First-principles data

formula  space group  case  method  result
Mn$_{5}$SiP$_{2}$  Immm  -  r2SCAN  mean Bader effective charge Q$_{B}$ of Mn 0.57 e; mean Bader effective charge Q$_{B}$ of Si -0.63 e; mean Bader effective charge Q$_{B}$ of P -1.12 e
Cs$_{4}$AcU$_{3}$Se$_{8}$  R$\bar{3}$m  -  r2SCAN+rVV10  formation energy -1.7 eV atom⁻¹
BaMg$_{2}$P$_{2}$(10$\bar{1}$1)/Cu$_{2}$ZnSiTe$_{4}$(001) stack  -  -  r2SCAN+rVV10  work per unit area to separate the interface into two free surfaces 0.820 J/m2; shortest nearest-neighbour distance across the interface 2.25 Å; interface dipole (ID) -1.18 eV
PtAuAl  Cmmm  1/1 superlattice  RPA@r2SCAN  formation energy -0.6 eV atom⁻¹
PbIn$_{2}$NpBr$_{8}$  P2/m  -  r2SCAN+U  electric field gradient V$_{zz}$ at Pb -15.3 ×10²¹ V/m²; asymmetry parameter η of the Pb EFG tensor 0.69; electric field gradient V$_{zz}$ at In 6.10 ×10²¹ V/m²; asymmetry parameter η of the In EFG tensor 0.20; In quadrupolar coupling constant C$_{Q}$ (absolute value) 114 MHz; frequency of the uppermost In NQR line 18.9 MHz
VCu$_{3}$  Pm$\bar{3}$m  at the lattice parameters of VIr$_{3}$  HSE06  net spin moment 1.0 μB per atom
Rb$_{2}$Ag$_{2}$PaSe$_{4}$  C2/m  -  r2SCAN+rVV10  convex hull distance ΔE$_{hull}$ 0.0 meV atom⁻¹; cohesive energy 4.04 eV atom⁻¹; crystallographic density D$_{x}$ 6.13 g cm⁻³; formation enthalpy with spin-orbit coupling -1.183 eV atom⁻¹
Sr3SiO  Imma  -  HSE06 + SOC  c-axis electrical conductivity per relaxation time σ/τ of the undoped material at 300 K 1.5e-05 ×10¹⁸ per Ω m s; c-axis electrical conductivity per relaxation time σ/τ of the undoped material at 600 K 0.014 ×10¹⁸ per Ω m s; c-axis electrical conductivity per relaxation time σ/τ of the undoped material at 900 K 0.18 ×10¹⁸ per Ω m s